Computed values

formula  symmetry  system  functional  remark  magnetic moment [μB per atom]
KPuIrO₆  C2/m  -  r2SCAN meta-GGA  -  0.09
La₅CoBi₂  Pbam  -  r2SCAN+rVV10  -  0.00
K2UZrS4  P2/m  -  r2SCAN meta-GGA  -  0.00
BaSr₃In₂O₆Cl₂  Cmm2  -  r2SCAN+rVV10  -  0.00
HoAsO₄  I4₁/amd  -  r2SCAN meta-GGA  4f moments left out  0.00
TaC₂O₆  Imma  -  r2SCAN+rVV10  -  0.00
Ta₂WCr  P4/mmm  -  r2SCAN meta-GGA  -  0.00
CsNi₂CoO₆  Cmcm  -  r2SCAN+U  -  0.00
NiPt₃  Pm-3m  lattice parameters set to NiCd₃ values  LDA (VWN)  doubtful  0.38
La₂Y₄Sn₃O₂  I4/mmm  -  r2SCAN meta-GGA  -  0.11
Ca2LaNi  Cmcm  -  r2SCAN meta-GGA  -  0.12
NpRu₂Si₂  I4/mmm  -  HSE06 hybrid DFT  -  0.78
Mn₂Pd  Cmcm  -  r2SCAN+rVV10  -  0.00
CuGa₃₁Sb₈As₂₄  R3m  -  r2SCAN+rVV10  -  0.00
MnVO₃-II  -  -  r2SCAN+U  -  0.00
Ti₃MoN₄  Pm-3m  -  r2SCAN meta-GGA  -  0.00
Fe₄CoNi₁₅  P4/mmm  at a pressure of 12 GPa  r2SCAN meta-GGA  -  1.24
MnAu₆Zn  Cmce  -  r2SCAN meta-GGA  the magnetic order is undecided  0.55
Ge₃Se₂S  C2/m  -  r2SCAN+rVV10  -  0.00
Ni₈Sn  I4/mmm  under biaxial strain of -3% in the (001) plane  r2SCAN meta-GGA  -  0.43
LiBa₃OsO₆  R-3c  -  r2SCAN meta-GGA  -  0.00
MnGa₁₂  Im-3m  -  r2SCAN meta-GGA  -  0.00
Nb2TeS3  Pm  -  r2SCAN+rVV10  -  0.00
Hf₃Fe₂  P4/mmm  -  r2SCAN meta-GGA  -  0.00
AgCuPuS₃  P-1  -  r2SCAN meta-GGA  -  0.67
ScPuO₄  R-3m  -  r2SCAN+U  -  0.50
Rb₄La₃PuO₈  R-3m  -  r2SCAN meta-GGA  -  0.31
YMn2PN  Cmcm  (100) surface, 7.1 Å film  HSE12s  -  1.76
MoAu3  Pmmn  -  WC  -  0.22
Mo₂NiPt₈  C2/m  -  r2SCAN meta-GGA  -  0.10
LaSm₃N₄  Pm-3m  uniaxially strained by -2.4% along [110]  r2SCAN meta-GGA  -  1.88
Zr₃Bi  P4/mmm  -  r2SCAN meta-GGA  -  0.00